Simulation summary

isotropic Eliashberg theory in r2SCAN predicts that Ti7InH4 [P4/mmm] has a superconducting temperature by isotropic Eliashberg theory in r2SCAN of 0.5 K.

r2SCAN predicts that N₄S₂U₃Zr [P-3m1, no. 164] (remark: the magnetic order is undecided) has a largest atomic moment of 1.51 μB, a magnetisation of 0.00 T, a size of the spin polarisation at Fermi level of 0.0 % and a lead of parallel spins over the best other order of -2 meV per magnetic atom.